Calculated properties

Task: estimate the HSE06 result for CuCrRhSe4 [No. 74].
Answer: calculated bandgap 0.0 eV

Task: estimate the r2SCAN result for KGe3TaO9 [No. 188].
Answer: largest electro-optic tensor element r_ij 0.44 pm/V, (n³r)_max 2.20 pm/V and maximum electro-optic figure of merit n³r/ε (ε along the field) 0.25 pm/V

Task: estimate the HSE06+SOC result for electrons in BaY2O4 [Pnma].
Answer: 300 K Seebeck coefficient when doped to 1e+18 carriers per cubic centimeter -449 μV K⁻¹, 300 K Seebeck coefficient when doped to 1e+19 carriers per cubic centimeter -255 μV K⁻¹ and 300 K Seebeck coefficient when doped to 1e+20 carriers per cubic centimeter -95 μV K⁻¹

Task: estimate the r²SCAN+U result for Cs2LaNp3O12 [No. 12].
Answer: net spin moment 0.0 Bohr magnetons per atom